{"formula": "MoMn3C", "sg": "P4/mmm", "xc": "r2SCAN meta-GGA", "cell volume [Å³]": 65.55, "number of formula units Z": 1, "volume per atom [Å³]": 13.11}
{"formula": "Sr2SnGeF8", "sg": "P4mm", "xc": "rVV10", "cell volume [Å³]": 184.9, "number of formula units Z": 1}